DFT results

r2SCAN with HSE06 band edges predicts that Cl vacancy in Ba2Ho(BO3)2Cl in P21/m (in the growth that favours it most) has a formation energy with Fermi level in mid gap of -0.03 eV.